Calculated properties

HSE06 + SOC gives hole carriers in Al2SeS2 [I41md, #109] a highest power factor normalised by the relaxation time at 300 K of 13 ×10¹⁰ W/(m K² s), a highest power factor normalised by the relaxation time at 600 K of 16 ×10¹⁰ W/(m K² s) and a highest power factor normalised by the relaxation time at 900 K of 18 ×10¹⁰ W/(m K² s).

HSE06 + SOC gives zinc-blende CdTe [F-43m] an intrinsic conductivity per unit relaxation time (σ/τ) at T = 900 K of 0.0016 ×10¹⁸ per Ω m s.

r2SCAN with HSE06 band edges predicts that substitutional Y on the Ba site in BaTi2F10 [C2/c, #15] (remark: further charges may be stable) has a ZPL (h⁺ capture at q = 0) of 4.44 eV, a Franck-Condon shift dFC for capture of a hole by a center of charge 0 of 1.30 eV, a mean phonon energy of the q → q + 1 hole-capture transition with q = 0 of 66 meV, a lower bound on the electron–phonon coupling strength (Huang–Rhys S) for hole capture at defect charge 0 of 19.7, a classical activation energy for non-radiative capture of a hole by the defect with charge 0 of 1.89 eV and an emission maximum assuming radiative hole capture by a center of charge 0 of 3.14 eV.

PET-OMAD-S (machine-learned potential) gives ScIn2Al2Sb5 [R3m, #160] a lowest zone-centre optic mode frequency (negative when imaginary) of 11.36 1/cm.

r2SCAN gives In2Al2BP5 [Cm, #8] ((010) in-plane biaxial strain of -2.4%) a mean atomic volume of 20 A^3/atom.

r2SCAN+rVV10 shifted to the HSE06 gap gives C26H32F2S2 [P-1] a refractive index at 45° from [001] at a wavelength of 589 nm of 1.62, a refractive index n at 37° from [010] (λ = 589 nm) of 1.89 and a refractive index n at 46° from [100] (λ = 589 nm) of 2.34.

PET-MAD-S 1.6 (machine-learned potential) predicts that Hf3ZrIn4N8 [I4mm, #107] has a mean atomic volume of 12 A^3/atom.

PBEsol predicts that ScPdNiGa [F-43m, #216] (same cell size and shape as TiPdNiGa) has an average DOS within approximately ±0.2 eV of the Fermi level of 0.518 states/eV per atom, a ⟨vF⟩ of 5.431 10⁵ m/s and a largest on-site spin moment of 0.000 Bohr magnetons.

r2SCAN predicts that Zn18Al11 [Cm, #8] has a mean atomic volume of 16 A^3/atom.

HSE06 + SOC gives hole carriers in CuAu-I ordered InGaAs2 an absolute Seebeck coefficient S(T = 300 K) at doping level N = 1e+18 cm⁻³ of 369 μV K⁻¹, an absolute Seebeck coefficient S(T = 300 K) at doping level N = 1e+19 cm⁻³ of 213 μV K⁻¹, an absolute Seebeck coefficient S(T = 300 K) at doping level N = 1e+20 cm⁻³ of 97 μV K⁻¹ and an absolute Seebeck coefficient S(T = 300 K) at doping level N = 1e+21 cm⁻³ of 35 μV K⁻¹.

r2SCAN+U predicts that Sr2FeSbO6 [P-1, #2] has an energy above hull (E_hull) of 0.0 meV per atom, a density ρ of 5.97 g/cc and a formation energy with SOC of -2.459 eV/atom.

SevenNet-l3i5 (machine-learned potential) predicts that LiLa2RuO6 [C2/m] (remark: not the ground state) has a lowest zone-centre optic mode frequency (negative when imaginary) of 71.05 1/cm.